First-principles data

At the HSEsol+SOC level, Cs2ZnSi (Cmcm) (-1% (001) biaxial strain) shows a calculated band gap of 0.95 eV.
According to r²SCAN+U, Ba2CrO4 (P21/c) (at 300 K) has a median free path (heat carriers) of 4.3 nm, a median speed (heat carriers) of 2.0 km/s and a median lifetime (heat carriers) of 2.1 ps.
At the MS2 level, hübnerite (MnWO4) shows an isotropic shear modulus of 57.3 GPa, an isotropic Young's modulus of 151 GPa, an isotropic Poisson's ratio of 0.316, an elastic constant C11 of 199 GPa, an elastic constant C12 of 92.9 GPa and an elastic constant C13 of 106 GPa.
According to r²SCAN+rVV10, HfTe2(0001) covered by Mo3B2(100) has a work of separation of 1.52 J/m², a shortest distance across of 2.35 Å and a contact potential of -0.948 eV.